cubic AlB3As4 (space group P-43m)
functional: PET-OMAD-S (machine-learned potential)
volume of the unit cell (8 atoms): 127.2 Å³

rhombohedral intermetallic MgSc2Hf (space group R-3m)
functional: r2SCAN
volume of the unit cell (hexagonal axes): 284.5 Å³
number of atoms in the cell: 12
volume per atom: 23.71 Å³

tetragonal beryllium copper indium telluride (Be2CuInTe4) (space group I-42m)
functional: HSE06
volume of the unit cell (16 atoms): 420.6 Å³
volume per atom: 26.29 Å³

tetragonal beryllium zinc selenide (Be4ZnSe5) (space group I-4m2)
functional: PBEsol
cell volume (20 atoms): 359.2 Å³